Simulation summary

At the r2SCAN level, WIr<sub>3</sub> (Pmmn) shows a resistivity times mean free path along worst axis of 12.8 ×10⁻¹⁶ Ω m². At the MACE-MPA-0 (machine-learned potential) level, ordered Zr<sub>0.5</sub>Hf<sub>0.5</sub>Zn<sub>2</sub> (F-43m) shows a lowest optical phonon at the zone centre (negative if imaginary) of 91.86 cm⁻¹. According to r2SCAN+U shifted to the HSE06 gap, Ba<sub>2</sub>HfVO<sub>6</sub> (I4/mmm) has a refractive index at long wavelengths of 2.16, an electronic permittivity of 4.65, a refractive index at 589 nm of 2.22, a birefringence at long wavelengths of 0.095, a birefringence at 589 nm of 0.117 and an onset of direct absorption at 1 per μm of 3.68 eV. At the TM level, Sn<sub>2</sub>CSi<sub>5</sub> (P-42m) shows a volume of 19.8 Å³ per atom. At the r2SCAN-L level, HfSn2GeO8 (Pmmm) shows a volume of 11.7 Å³ per atom. At the HSE06 level, CaZn(SO<sub>4</sub>)<sub>2</sub> (C2/m) shows a volume of 12.6 Å³ per atom. According to r2SCAN+rVV10, C<sub>19</sub>H<sub>11</sub>Cl<sub>2</sub>N<sub>3</sub>O<sub>2</sub>S (P-1) has a formation energy of -0.08 eV per atom. At the HSE06 level, Cr on Sn's site in BeSnAsP (I212121) shows a transition level above valence band (0/-1) of 0.42 eV, a transition level below conduction band (0/-1) of 0.96 eV, a transition level above valence band (-1/-2) of 1.20 eV and a transition level below conduction band (-1/-2) of 0.18 eV.